DFT results

ScHf2NbN4 (space group P2/m) / DFT-r2SCAN / mean Bader charge (Sc): 1.76 e / mean Bader charge (Hf): 2.15 e / mean Bader charge (Nb): 1.67 e / mean Bader charge (N): -1.94 e
LaI₂ (space group I4/mmm) / r2SCAN+rVV10 / mean Bader charge (La): 1.41 e / mean Bader charge (I): -0.71 e
HfTi2Ni4As4 (space group Pm) / DFT-r2SCAN / mean Bader charge (Hf): 1.67 e / mean Bader charge (Ti): 1.44 e / mean Bader charge (Ni): -0.18 e / mean Bader charge (As): -0.96 e
Na₃Rh₃TiS₈ (space group R-3m) / DFT-r2SCAN / mean Bader charge (Na): 0.86 e / mean Bader charge (Rh): 0.65 e / mean Bader charge (Ti): 1.91 e / mean Bader charge (S): -0.81 e